Computed values

In experiments on SiC (F-43m), the electron mass is 0.32 m_e (3C, conductivity). According to DFT-PBE, 3C-SiC (F-43m) has a mean electron effective mass of 0.29 electron masses. At the DFT (r2SCAN) level, SnGeO3 (R-3) shows a mean electron effective mass of 1.02 electron masses. According to GLLB-SC, SrAlGeH (P3m1) ((0001) biaxial strain, ε = +2%) has a mean electron effective mass of 0.25 electron masses. According to DFT (LDA), matlockite-type CaFCl ((001) biaxial strain, ε = +1.5%) has a mean electron effective mass of 0.63 electron masses.